Computed values

Crystal, Symmetry, Theory, Result
monoclinic Ga₈Pt₃Y₃, "C2/m, No. 12", r²SCAN, "plasma energy 3.28 eV; root-mean-square Fermi velocity 4.94 ×10⁵ m/s; interconnect figure of merit ρλ 24.4 ×10⁻¹⁶ Ω m²; ħω_p,min 2.33 eV; max. plasma freq. 4.41 eV; ρλ along the most favorable axis 14.2 ×10⁻¹⁶ Ω m²"
monoclinic AuGe₂Te₂, "C2/c, No. 15", r²SCAN+rVV10, calculated bandgap 0.00 eV
monoclinic Al₃CuSc₆, "P2₁/m, No. 11", r²SCAN, volume magnetization μ_0M 0.064 T; P(E_F) 10 %
cubic Ga₂Mg, "Fd-3m, No. 227", r²SCAN, unit-cell parameter a 7.606 Å; volumetric mass density 4.944 g cm⁻³; nearest-neighbor distance averaged over all atoms 2.844 Å